{"compound": "Li2FeIO6", "space_group": "R-3", "method": "PET-OMat, quasi-harmonic to first order, at constant pressure, on a structure that the potential relaxed and DFT didn't", "C_p at 300 K (MLIP) [J/(mol K)]": 194}